Calculated properties

r²SCAN predicts that rhombohedral Na₂HfTeO₆ [R3̄, No. 148] has a cell volume (hexagonal axes) of 356.1 Å³, a number of atoms in the cell of 30 and a volume per atom of 11.87 Å³.